Simulation summary

| Compound | Symmetry | Case | Method | Remark | Result |
|---|---|---|---|---|---|
| GaSbTe3 | P2_1/m | - | r²SCAN with spin–orbit coupling | - | valence-band spin splitting 0.00 meV; valence-band spin-splitting constant 0.00 eV Å; SOC-induced conduction-band spin splitting 0.00 meV; conduction-band spin-splitting constant α 0.00 eV Å |
| Tl3CoBr6 | Cmc2_1 | - | r²SCAN+U+rVV10 | - | 6s-projected local density of states at the Fermi level per eV per thallium atom 0.60; 6p-projected local density of states at the Fermi level per eV per thallium atom 0.053; 3d-projected local density of states at the Fermi level per eV per cobalt atom 0.16; 4p-projected local density of states at the Fermi level per eV per bromine atom 0.61 |
| EuCu3Mn4O12 | Im-3 | - | r²SCAN+U | - | unsigned quadrupole coupling constant (QCC) of Mn 8.85 MHz; frequency of the uppermost Mn NQR line 2.63 MHz; electric field gradient Vzz at O -8.61 ×10²¹ V/m²; ηQ(O) 0.84; unsigned quadrupole coupling constant (QCC) of O 5.33 MHz; frequency of the uppermost O NQR line 1.45 MHz |
| Zr4O5N2 | P1 | - | r²SCAN shifted to the HSE06 gap | - | RI at 589 nm (36° from the c axis) 2.40; RI at 589 nm (vibration direction 43° from b) 2.43; RI at 589 nm (vibration direction 52° from b) 2.43 |
| Ca2BaTe3 | P-3m1 | - | PET-OMAD-S (machine-learned potential) | - | min. optical phonon freq. at Γ (imag. as negative) 62.42 1/cm; lattice thermal conductivity at room temperature, averaged over x, y and z 3.546 W/mK; in-plane (⊥ c) lattice thermal conductivity at room temperature 3.537 W/mK; c-axis component of the lattice thermal conductivity tensor at room temperature 3.563 W/mK; lattice thermal conductivity (κxx + κyy + κzz)/3 at room temperature with one isotope per element 3.628 W/mK |
| a-SiO2-Y2O3-La2O3 (molar ratio 81.7:13.6:4.7) | - | - | a learned potential | - | mass density 3.250 g/cm^3; number of atoms per unit volume 69.160 atoms/nm³; average cation CN 4.789 |
| La5O2NS4 | C2/m | point defect Vac(La), site multiplicity 4, Wyckoff letter i, coordinates 0.27, 0, 0.21 | DD-RSH-CAM | - | transition level (3-/-) above Ev 0.86 eV; transition level (3-/-) below Ec 1.80 eV |
| Ag2SnTeS2 | Imm2 | point defect Vac(Ag), in the growth limit that most favours this defect | r²SCAN+rVV10 with HSE06 band edges | - | energy of formation for net charge 0 with the electron chemical potential at the VBM 0.98 eV; energy of formation for net charge -1 with the electron chemical potential at the VBM 1.01 eV |
| MgHg4S5 | R3m | - | LDA | - | cell volume per atom 24.6 Å³/atom |
| Sr3Fe2RuO9 | P-3m1 | - | r²SCAN+U | - | shear elastic modulus 83.8 GPa; Young's modulus 216 GPa; ν 0.29; ρ 5.77 g/cm^3; K 169 GPa; elastic anisotropy (universal index) 0.24 |
| 2H-CuAlO2 | P63/mmc | +1% biaxial strain in the (11-20) plane | DD-RSH-CAM | - | theoretical band gap Eg 4.11 eV |
| a-Hf18.18N18.18O45.45Si18.18 | - | point defect Br(O) | HSE | this method failed its lab check in oxides; a learned potential made the glass; the carrier often lies away from the defect | σ of ε(+1/0) − E_VBM over sites 0.28 eV; σ of ε(0/-1) − E_VBM over sites 0.57 eV; σ of ε(+1/-1) − E_VBM over sites 0.31 eV |
| Fd-3m Lu2Sn2O7(110) on Ama2 Sr2SnS4(100) | - | - | r²SCAN+rVV10 with HSE06 band edges | - | Ev(film) - Ev(substrate) -1.90 eV; Ec(film) - Ec(substrate) -1.04 eV |
| LaIn2Sn2 | Cmcm | - | r²SCAN | - | cell volume per atom 27.4 Å³/atom |
| MnAl4 | Im-3m | with the lattice vectors of MnGa4 | HSE | - | magnetization M 0.00 μB/atom |
| Sc2In | P6_3/mmc | - | r²SCAN | - | cell volume per atom 23.0 Å³/atom |
| Ce3Co11B4 | P6/mmm | - | r²SCAN | - | average partial charge on cerium by Bader partitioning 1.33 e; average partial charge on cobalt by Bader partitioning -0.19 e; average partial charge on boron by Bader partitioning -0.48 e |
| Y2RhZn | P2_1/m | - | r²SCAN | - | hyperbolic spectral bandwidth Δ(ħω) 0.00 eV; mean interband ε″ (800–2500 nm) 41 |
| Ba2IrAuN | P4/mmm | - | r²SCAN+rVV10 | - | hyperbolic spectral bandwidth Δ(ħω) 0.17 eV; mean interband ε″ (800–2500 nm) 9.3 |
| Rb2BaCaCl6 | P2_1/c | - | r²SCAN+rVV10 | - | energy above hull (E_hull) 47 meV per atom; cohesive energy Ec 4.04 eV per atom; ρ 2.85 g/cm^3 |
| Ti2PtAl | Immm | - | r²SCAN | - | theoretical band gap Eg 0.00 eV |
| La2MgCrO6 | P-1 | - | r²SCAN+U | - | elastic constant C11 253 GPa; elastic constant C12 127 GPa; elastic constant C13 114 GPa; elastic constant C22 243 GPa; elastic constant C23 112 GPa; elastic constant C33 291 GPa |
| C20H22Cl2N2O6PdS2 | P-1 | - | r²SCAN+rVV10 | - | enthalpy of formation -0.16 eV per atom |
| tin(II) telluride | P6_3/mmc | - | r²SCAN+rVV10 | - | electric field gradient Vzz at Sn -0.79 ×10²¹ V/m²; ηQ(Sn) 0.00; electric field gradient Vzz at Te 9.25 ×10²¹ V/m²; ηQ(Te) 0.00 |